DFT results

compound & symmetry & theory & theoretical direct band gap [eV] \\
\hline
hexagonal I1 Li3 O1 & P63/mmc, hexagonal & DFT-PBE & 2.12 \\